zinc telluride, chromium diffusing interstitially, +1 charge state, unpaired electrons: 5 | DFT-r2SCAN (remark: this method missed its lab check) | migration energy barrier for 3D percolation: 0.31 eV
Ca2N2F (C2/c, monoclinic) | HSE06 + SOC | thermopower S (undoped, best-conducting direction, 300 K): 1 μV/K | thermopower S (undoped, best-conducting direction, 600 K): 2 μV/K | thermopower S (undoped, best-conducting direction, 900 K): 3 μV/K | intrinsic Seebeck coefficient along the second most conductive axis at 300 K: -1 μV/K | intrinsic Seebeck coefficient along the second most conductive axis at 600 K: 0 μV/K | intrinsic Seebeck coefficient along the second most conductive axis at 900 K: 0 μV/K
LiBaB3S6 (Cc, monoclinic) | DFT-r2SCAN (remark: signs depend on the cell's orientation) | second-order nonlinear coefficient d12: 5.92 pm/V | second-order nonlinear coefficient d11: -4.54 pm/V | second-order nonlinear coefficient d32: -1.58 pm/V | second-order nonlinear coefficient d33: 1.22 pm/V | second-order nonlinear coefficient d13: 0.21 pm/V | second-order nonlinear coefficient d31: 0.04 pm/V
Rb2CdO2 (Pbcn) | DFT-r2SCAN | compression modulus: 43 GPa
CaFeVO4 (calcium iron vanadium oxide) (P21/c, monoclinic) | r2SCAN+U | formation enthalpy: -2.50 eV atom⁻¹
intermetallic La2Ni3ZnSn4 (P-4m2, tetragonal) | DFT-r2SCAN | average interband ε₂ between 800 and 2500 nm: 24
hcp krypton (P63/mmc, hexagonal) | r2SCAN+rVV10 | electron effective mass: 0.45 mₑ; vs expt.: Kr (solid, Fm-3m): electron mass 0.5 m_e (from Wannier series of methyl iodide impurity, impurity absorption spectra)
Cm2AsSe (R-3m, rhombohedral) | r2SCAN+rVV10 | abs(ms) on Cm (SOC): 6.60 μB
O0.6Sc0.4 glass, ytterbium-on-scandium substitution | DFT-HSE06 (remark: this method missed its lab check; a learned potential made the glass; often inside a band) | site-to-site standard deviation of the vertical transition level (0 → -1) relative to the valence band maximum: 0.17 eV
AgInTe2 (001) (I-42d)/Y2SiO5 (10-1) (C2/c) junction | r2SCAN+rVV10 with HSE06 band edges | band offset VBM(film) − VBM(substrate): 2.75 eV | band offset CBM(film) − CBM(substrate): -3.01 eV
VMnAs (vanadium manganese arsenide) (Pnma, orthorhombic) | r2SCAN + SOC | orbital magnetic moment of vanadium with spins along the b axis: -0.028 μB | vanadium orbital moment m_orb for S ∥ a: -0.026 μB
YO (R-3m) | DFT-r2SCAN | N(EF): 0.18 per eV per atom
intermetallic SrCaY2In4 (R-3m, rhombohedral) | DFT-r2SCAN | ε1 at 633 nm: -0.36 | dielectric loss factor ε″ at 633 nm wavelength: 29
Hf3Fe8Ir (R3m) | r2SCAN + SOC | magnetocrystalline anisotropy energy per unit volume: 4.12 MJ/m³ | magnetocrystalline anisotropy energy: 0.54 meV per magnetic atom | magnetic anisotropy field HK: 8.3 T | κ (magnetic hardness): 1.81 | theoretical limit of the magnetic energy product (BH)_max: 314 kJ/m³ | spin part of the magnetisation: 1.26 T
WMn2B (tungsten manganese boride) (Cmcm, orthorhombic) | DFT-r2SCAN | net magnetization: 0.00 μB per atom
CsKAuSb (cesium potassium gold antimonide) (P21/m, monoclinic) | DFT-PBEsol | electron effective mass: 0.36 mₑ
Ti0.54Nb0.26Bi0.2O2.03 glass | r2SCAN+rVV10 (remark: a learned potential made the glass) | density ρ: 5.20 g/cm³
intermetallic Fe2CoAl4 (I4/mmm, tetragonal), indium-on-aluminum substitution, 1 in 16 | DFT-r2SCAN | substitution energy E_sub: 1.50 eV
BaSr3O4 (barium strontium oxide) (Cmmm, orthorhombic), (201) face, outermost layer BaSr3O4, subsurface BaSr3O4, from the bulk band edges | DFT-r2SCAN | surface ionization energy: 3.65 eV
Cs2SnIBr3 (I4mm, tetragonal) | r2SCAN+rVV10 | electron effective mass: 0.27 mₑ
LiBr (100) (Fm-3m)/BiOF (001) (P4/nmm) junction | r2SCAN+rVV10 with HSE06 band edges | band offset VBM(film) − VBM(substrate): 1.40 eV
intermetallic CoAu5 (Cmmm, orthorhombic), on the lattice of CoPt5 | PBEsol+DMFT | largest long-lived d-shell local moment in the paramagnetic state: 1.535 μB | largest instantaneous d-shell moment m_inst: 1.789 μB | effective mass enhancement: 6.366
CuMg2WO6 (copper magnesium tungsten oxide) (P21/c, monoclinic) | DFT-r2SCAN | 44 component of the elastic stiffness tensor in Voigt notation: 72.1 GPa | 55 component of the elastic stiffness tensor in Voigt notation: 79.8 GPa | 66 component of the elastic stiffness tensor in Voigt notation: 79.8 GPa | 15 component of the elastic stiffness tensor in Voigt notation: -23.6 GPa | 25 component of the elastic stiffness tensor in Voigt notation: -6.8 GPa | 35 component of the elastic stiffness tensor in Voigt notation: 5.2 GPa
Ba4SnSb (barium tin antimonide) (I41/amd, tetragonal) | DFT-r2SCAN | Vzz at the Ba nucleus: -1.72 ×10²¹ V/m² | asymmetry parameter of the electric field gradient at Ba: 0.71 | modulus of the barium nuclear quadrupole coupling e²Qq/h: 9.83 MHz | Ba NQR frequency ν_NQR (highest line): 5.31 MHz | Vzz at the Sn nucleus: 0.27 ×10²¹ V/m² | asymmetry parameter of the electric field gradient at Sn: 0.00
Hf3VN4 (hafnium vanadium nitride) (Pmm2, orthorhombic) | DFT-r2SCAN | formation enthalpy: -1.62 eV atom⁻¹
intermetallic RhPt2Au (P4mm, tetragonal) | DFT-r2SCAN | size of the spin moment per rhodium atom with spin-orbit interaction included: 0.97 μB | total spin moment M_spin with spin–orbit coupling (SOC): 1.55 μB per formula unit
AcPuO4(OH)2 (P-1, triclinic) | DFT-r2SCAN | cell volume per atom: 12.7 Å³/atom
ZnBeGe2N4 (I-4, tetragonal) | DFT-r2SCAN | dimensionless Fröhlich coupling strength for electrons: 0.532 | polaronic binding energy of a conduction electron: 52 meV | electron polaron mass: 0.29 mₑ | Fröhlich α (holes): 1.02 | polaron binding energy for holes: 99 meV
KUWO6 (potassium uranium tungsten oxide) (Imma, orthorhombic) | DFT-HSE06 | maximum absolute site-projected moment within U spheres: 0.88 μB
HgCd2S2Se (P3m1) | DFT-r2SCAN | cell volume per atom: 26.8 Å³/atom
Mg2GeSe4 (Pnma) | DFT-r2SCAN | hole effective mass along b: 0.82 mₑ | hole effective mass along [100]: 1.6 mₑ | hole effective mass along the c axis: 2.1 mₑ
BaTiF5 (C2/c) | r2SCAN+U | hole effective mass along the c axis: 41 mₑ